Calculated properties

Within r²SCAN, Cu2O3 (copper(III) oxide) (Fdd2, No. 43) (at 600 K) is found to have a frequency at 50% cumulative lattice thermal conductivity for 100 nm grains of 102 cm-1 and a frequency at 90% cumulative lattice thermal conductivity for 100 nm grains of 215 cm-1. Within r²SCAN, Na5AuO4 (C2/m, No. 12) (at 600 K) is found to have a frequency at 50% cumulative lattice thermal conductivity for 100 nm grains of 67 cm-1 and a frequency at 90% cumulative lattice thermal conductivity for 100 nm grains of 220 cm-1. GeSiS3 (P21/c, No. 14) (at 600 K) was studied in r²SCAN+rVV10, where its frequency at 50% cumulative lattice thermal conductivity for 100 nm grains equals 39 cm-1 and its frequency at 90% cumulative lattice thermal conductivity for 100 nm grains equals 390 cm-1. PrBi2O4Br (P4/mmm, No. 123) (at 300 K) was studied in r²SCAN, where its frequency at 50% cumulative lattice thermal conductivity for 100 nm grains equals 67 cm-1 and its frequency at 90% cumulative lattice thermal conductivity for 100 nm grains equals 302 cm-1. Within r²SCAN, SrCaTi2Ge2O10 (P21, No. 4) (at 600 K) is found to have a frequency at 50% cumulative lattice thermal conductivity for 100 nm grains of 81 cm-1 and a frequency at 90% cumulative lattice thermal conductivity for 100 nm grains of 531 cm-1. skutterudite Sn3Ir2Se3 (at 600 K) was studied in r²SCAN, where its frequency at 50% cumulative lattice thermal conductivity for 100 nm grains equals 45 cm-1 and its frequency at 90% cumulative lattice thermal conductivity for 100 nm grains equals 91 cm-1. Within r²SCAN, La2Cu2O5 (C2/m) (at 600 K) is found to have a frequency at 50% cumulative lattice thermal conductivity for 100 nm grains of 74 cm-1 and a frequency at 90% cumulative lattice thermal conductivity for 100 nm grains of 303 cm-1. Within r²SCAN, BaMg2V2O8 (R-3) (at 300 K) is found to have a frequency at 50% cumulative lattice thermal conductivity for 100 nm grains of 120 cm-1 and a frequency at 90% cumulative lattice thermal conductivity for 100 nm grains of 346 cm-1.